At the r²SCAN+rVV10 level, Rb2TcI6 (space group Fm-3m) (element: I) shows an I EFG Vzz of 47.79 10²¹ V/m², an I quadrupolar asymmetry parameter ηQ of 0.01, a ¹²⁷I NQCC of 795.1 MHz and a ¹²⁷I NQR frequency ν2 (±3/2 ↔ ±5/2) of 238.5 MHz.